Simulation summary

- ordered CdTe0.5Se0.5 (P-4m2): G0W0@r2SCAN (with r2SCAN's spin-orbit coupling added) calculated excess of the least direct gap over the band gap by G0W0 with spin-orbit coupling 0.00 eV
- aluminum nitride, H substituting for N (HN), in the growth environment that most promotes this defect: r2SCAN with HSE06 band edges formation energy with Fermi level in mid gap 2.80 eV
- AlFe3Ti2 (P63/mmc): r2SCAN resistivity times mean free path along worst axis 26.1 ×10⁻¹⁶ Ω m², spin polarisation of current 36 %
- BrCs2N3 (P4/mbm), CB electrons: r2SCAN+SOC Seebeck coefficient at 900 K (doping 1e+18 per cm³) -621 μV/K, Seebeck coefficient at 900 K (doping 1e+19 per cm³) -424 μV/K, Seebeck coefficient at 900 K (doping 1e+20 per cm³) -238 μV/K, Seebeck coefficient at 900 K (doping 1e+21 per cm³) -110 μV/K
- Ti4Mn6AlGe (P-3m1), double counting: fixed, bands: pbesol, kelvin: 600: PBEsol+DMFT at 600 K with a fixed double counting magnetic ions' share of the states at the poorer edge of the gap by DMFT, taken as 0 if there is no gap or a wide band sets it 0.00 %
- Cs2LiMnH6 (P-3m1): LDA (remark: without LO-TO splitting) top optical phonon 1628 cm-1
- AgAu3La2 (Imm2): r2SCAN absorption of a small sphere in water (400 to 700 nm) 29 μm²/μm³, absorption of a small sphere in water (700 to 1350 nm) 7.0 μm²/μm³
- RhRuTi2 (Fm-3m): HSE06 density of states within about 0.2 eV of the Fermi level 0.634 states/eV per atom, mean Fermi velocity 4.066 10⁵ m/s
- barium aluminate (Pnma): HSE06 calculated least direct gap 4.38 eV, calculated band gap with spin-orbit coupling 4.38 eV; vs measured: BaAl2O4 (P63): band gap = 5.8 eV (approximate)
- GeNiPt2 (Fmmm): r2SCAN+SOC (remark: The undoped crystal's own electrons and holes change the coefficient by 10 μV/K or more up to 10²¹ per cm³ at 300 K, up to 10²¹ at 600 K and up to 10²¹ at 900 K, and the second set's often at heavier doping and lower temperature too. Those values, of which some even have their sign reversed, hang on the overlap, and on giving electrons and holes the same relaxation time. HSE06 gives these bands no gap) undoped Seebeck coefficient (c, 300 K) 36 μV/K, undoped Seebeck coefficient (c, 600 K) 44 μV/K, undoped Seebeck coefficient (c, 900 K) 19 μV/K
- Ag5SF5 (C2/m): r2SCAN daylight through a 10 nm film 80 %, width of hyperbolic range 0.36 eV, mean interband ε2 from 800 to 2500 nm 5.6
- CuPtWO6 (Pc): r2SCAN+U energy above hull 70 meV/atom, density 9.09 g/cm³